Simulation summary

NaLiAl2Te4 (space group I-4) by r²SCAN → conventional cell volume 518.0 Å³, number of formula units Z 2
TaMoN2 (space group Pmm2) by HISS+SOC → unit cell volume (Z = 1) 40.72 Å³